Simulation summary

When Rb3(SO4)F in P-43m is calculated with r2SCAN, the net magnetization is 0.00 μB per atom.
We ran r2SCAN+U+rVV10 on InCrO3 in R-3 (remark: the magnetic order is undecided) and found that its net magnetization is 0.60 μB per atom.
We ran r2SCAN on CaRu2B2 in P2/m and found that its net magnetization is 0.00 μB per atom.
We ran r2SCAN on Lu2InC in P63/mmc and found that its net magnetization is 0.00 μB per atom.
When RbLuTiO4 in P4/nmm is calculated with HSE06, the net magnetization is 0.00 μB per atom.
We ran r2SCAN on CaHf(BO3)2 in R-3 and found that its net magnetization is 0.00 μB per atom.
We ran r2SCAN on tungsten(II) oxide in Pm-3m (remark: the magnetic order is undecided) and found that its net magnetization is 0.00 μB per atom.
We ran r2SCAN+U on Cs2CrMoCl6 in P-1 and found that its net magnetization is 0.00 μB per atom.
We ran r2SCANh on CaY2H4O2 in Imm2 and found that its net magnetization is 0.00 μB per atom.
We ran r2SCAN on LaReH9 in P-6m2 and found that its net magnetization is 0.07 μB per atom.
When Ge2H3ICl2 in P1 is calculated with rev-vdW-DF2, the net magnetization is 0.00 μB per atom.
When CuAuF6 in R-3 is calculated with r2SCAN, the net magnetization is 0.00 μB per atom.
When SiAsH6I in Cm is calculated with r2SCAN+D4, the net magnetization is 0.00 μB per atom.
We ran r2SCAN on YbNiSi2 in Cmcm and found that its net magnetization is 0.00 μB per atom.
When SrVHO2 in P4/mmm is calculated with r2SCAN, the net magnetization is 0.00 μB per atom.
We ran r2SCAN+rVV10 on Ca2Bi in P-62m and found that its net magnetization is 0.33 μB per atom.
When Ni6Ge2P in P-62m is calculated with r2SCAN, the net magnetization is 0.00 μB per atom.
We ran PBE+U on TlFeCrF6 in I-4m2 and found that its net magnetization is 0.78 μB per atom.
We ran r2SCAN+U on In3Cr5O12 in I213 and found that its net magnetization is 0.75 μB per atom.
We ran r2SCAN+rVV10 on CsPt2S3 in R-3m and found that its net magnetization is 0.00 μB per atom.
When Si2OBr6 in R-3 is calculated with r2SCAN+D4, the net magnetization is 0.00 μB per atom.
When Sc4H7 in P-43m is calculated with r2SCAN, the net magnetization is 0.00 μB per atom.
When PdI2Br in C2 is calculated with r2SCAN+rVV10, the net magnetization is 0.00 μB per atom.
We ran r2SCAN+rVV10 on NiCN2 in P63/mmc and found that its net magnetization is 0.00 μB per atom.
We ran rev-vdW-DF2 on LiBrO3·H2O in P1 and found that its net magnetization is 0.00 μB per atom.
When (AsCl3)(AsF3) in Pmn21 is calculated with r2SCAN+rVV10, the net magnetization is 0.00 μB per atom.
When SiIF5 in Cm is calculated with r2SCAN+rVV10, the net magnetization is 0.00 μB per atom.
We ran r2SCAN+rVV10 on NiAs-type titanium monosulphide and found that its net magnetization is 0.00 μB per atom.
We ran r2SCAN on Li5Cu3Re8O32 in P2 and found that its net magnetization is 0.00 μB per atom.
We ran r2SCAN on Cs2PdCl4F in Cmmm and found that its net magnetization is 0.00 μB per atom.
When Tl3SbS3 in R3m is calculated with PBE, the net magnetization is 0.00 μB per atom.
When a Ni2In-type MnCoGe(11-20) slab (4.1 Å slab) is calculated with PBE, the net magnetization is 1.46 μB per atom.